First-principles data

YIn(BO3)2 (space group R-3), at 600 K / r2SCAN / cubic anharmonic force as a percentage of the harmonic force at classical thermal displacements 20 / percentage share of four-phonon interactions in the scattering of heat-conducting phonons 9 / percentage contribution of tunneling to thermal conductivity 9
Hg8Pb3 (space group P-1) / Meep, on r2SCAN / wire-grid polarizer extinction ratio at 248 nm 12.1 dB / pass-axis transmittance of the wire grid at 248 nm 42 %
Ca5Ag2Sn5 (space group C2/m) / r2SCAN / closest Ag–Sn contact distance 2.79 angstrom / shortest Sn–Sn distance 3.03 angstrom / closest Ca–Sn contact distance 3.12 angstrom / closest Ca–Ag contact distance 3.23 angstrom
SrCuSF (space group P4/nmm), (100) surface, SrCuSF-terminated, with SrCuSF beneath, from the bulk band edges / HSE06 / E_vac − E_CBM 1.3 eV
CaRh2O4 (space group Fd-3m), electrons / HSE06 + SOC / Seebeck coefficient S at T = 300 K and doping concentration 1e+18 cm⁻³ -632 μV/K / Seebeck coefficient S at T = 300 K and doping concentration 1e+19 cm⁻³ -435 μV/K / Seebeck coefficient S at T = 300 K and doping concentration 1e+20 cm⁻³ -242 μV/K / Seebeck coefficient S at T = 300 K and doping concentration 1e+21 cm⁻³ -86 μV/K
Hf2TaNbGe2 (space group P-4m2) / HSE06 / bulk modulus B 168 GPa
Hf3Pd2Sn3 (space group P-62m) / r2SCAN+SOC / D(E) averaged from about 0.2 eV below to about 0.2 eV above EF 0.495 states/eV per atom
Hf4TiIn3 (space group P4/mmm) / r2SCAN / real part of the dielectric function at 633 nm 2.8 / imaginary part of the dielectric function at 633 nm 17
CoGe (space group Pnma) / r2SCAN / bulk modulus B 149 GPa
NaLa(SO4)2 (sodium lanthanum sulfate) (space group P-1), electrons / r2SCAN + SOC (remark: The electrons are so heavy that they may hop rather than move in bands, which the calculation assumes) / Seebeck coefficient S at T = 600 K and doping concentration 1e+18 cm⁻³ -899 μV/K / Seebeck coefficient S at T = 600 K and doping concentration 1e+19 cm⁻³ -700 μV/K / Seebeck coefficient S at T = 600 K and doping concentration 1e+20 cm⁻³ -502 μV/K / Seebeck coefficient S at T = 600 K and doping concentration 1e+21 cm⁻³ -302 μV/K
YTaSb (space group P4/nmm) / r2SCAN / electrical resistivity at 300 K 20 μΩ·cm
ordered Mg0.2Zn0.8Te (space group P3m1) / r2SCAN+rVV10 / magnetization M 0.0 μB/atom
ZrNi2Pt (space group P4/mmm) / r2SCAN / elastic tensor component C11 317 GPa / elastic tensor component C12 155 GPa / elastic tensor component C13 151 GPa / elastic tensor component C33 286 GPa / elastic tensor component C44 109 GPa / elastic tensor component C66 81.8 GPa
MgTiIrGa (space group F-43m) / r2SCAN (remark: signs depend on the cell's orientation) / SHG coefficient d14 22.9 pm/V
RbUO3Cl (space group P2_1/m) / r2SCAN / computed VBM–CBM gap 2.1 eV
NaCoNbS3 (space group P2_1/m) / r2SCAN / magnetization M 0.0 μB/atom
amorphous Ti38Zr33Nb29 oxide / r2SCAN (remark: a learned potential made the glass) / static dielectric constant 25.194
SrMoO4 (strontium molybdate) (space group C2/m) / HSE06 / computed direct band gap 5.79 eV / ρ_calc 3.58 g/cm³ / decomposition energy ΔEd (compound minus competing phases) 54 meV atom⁻¹; vs measured: SrMoO4 (tetragonal, I41/a): density = 4.701 g/cm³ (298 K)
Ga2SiSe (space group I-42d), at 600 K / r2SCAN / lattice contribution to the thermal conductivity parallel to a 5.4 W/m·K / κ_lat (b axis) 5.4 W/m·K / lattice thermal conductivity along the c axis 5.0 W/m·K
GeSi5C6 (space group R3) / PET-OMAD-S (machine-learned potential) / E_form -0.2 eV per atom
Zn3Al2Te6 (space group R3), electrons / r2SCAN + SOC / Seebeck coefficient S at T = 900 K and doping concentration 1e+18 cm⁻³ -754 μV/K / Seebeck coefficient S at T = 900 K and doping concentration 1e+19 cm⁻³ -556 μV/K / Seebeck coefficient S at T = 900 K and doping concentration 1e+20 cm⁻³ -358 μV/K / Seebeck coefficient S at T = 900 K and doping concentration 1e+21 cm⁻³ -164 μV/K
tetragonal Ti5Se4(100)/tetragonal MgTa2O6(101) interface / r2SCAN+rVV10 (remark: this method failed a lab check: work of separation) / separation work 0.77 J/m^2
Si (silicon) (space group Ia-3) / r2SCAN / magnetization M 0.0 μB/atom
Eu3Rh8B6 (space group Fmmm) / r2SCAN / ħω_p 2.59 eV / rms band velocity at the Fermi level 2.65 ×10⁵ m/s / ρ·λ 24.3 ×10⁻¹⁶ Ω m² / lowest Drude plasma frequency 2.28 eV / largest principal value of ωp 2.92 eV / product of bulk resistivity and mean free path (ρ0λ) along the optimal axis 19.6 ×10⁻¹⁶ Ω m²